Computed values

compound, symmetry, method, absorption cross section per unit volume of a small sphere in water from 400 to 700 nm [μm²/μm³], absorption cross section per unit volume of a small sphere in water from 700 to 1350 nm [μm²/μm³]
BaYbAsBr, R3m, r2SCAN+rVV10, 8.1, 4.2